{"formula": "Na3Ca2TeO6", "sg": "C2/m, #12", "xc": "r²SCAN", "volume magnetization μ0M [T]": 0.065, "spin polarization of the density of states at the Fermi level [%]": 64}
{"formula": "Ti4CoNi3", "sg": "Pmma, #51", "xc": "r²SCAN", "volume magnetization μ0M [T]": 0.14, "spin polarization of the density of states at the Fermi level [%]": 21}
{"formula": "W2Ni3Si", "sg": "Amm2, #38", "xc": "r²SCAN", "volume magnetization μ0M [T]": 0.079, "spin polarization of the density of states at the Fermi level [%]": 19}
{"formula": "MnCu4In", "sg": "P6_3mc, #186", "xc": "r²SCAN", "volume magnetization μ0M [T]": 0.60, "spin polarization of the density of states at the Fermi level [%]": 34}
{"formula": "Ba2YPtO6", "sg": "Fm-3m", "xc": "r²SCAN", "volume magnetization μ0M [T]": 0.080, "spin polarization of the density of states at the Fermi level [%]": -97}
{"formula": "LaMnFeO5", "sg": "Pbam, #55", "xc": "r²SCAN+U", "volume magnetization μ0M [T]": 0.24}
{"formula": "LiMnUS4", "sg": "Imma, #74", "xc": "r²SCAN", "volume magnetization μ0M [T]": 0.45, "spin polarization of the density of states at the Fermi level [%]": 100}
{"formula": "Mn2Fe7", "sg": "P-3m1", "xc": "r²SCAN", "volume magnetization μ0M [T]": 2.71, "spin polarization of the density of states at the Fermi level [%]": -64}